At the r²SCAN, of the electrons alone, at long wavelengths level, Li2Sn2Te3 (lithium tin telluride) (R-3m) shows a refractive index anisotropy (Δn) of 0.783 and a RI of 3.917.